- SnBrF [P212121, orthorhombic]: r2SCAN+rVV10 net magnetic moment μ 0.00 μB per atom
- TiTc2Ge [Fm-3m, cubic]: DFT (r2SCAN) net magnetic moment μ 0.05 μB per atom
- MnScO4 [I41/a]: DFT (r2SCAN) net magnetic moment μ 0.00 μB per atom
- RbCa(N3)2Br [Cmmm, orthorhombic]: DFT (r2SCAN) net magnetic moment μ 0.00 μB per atom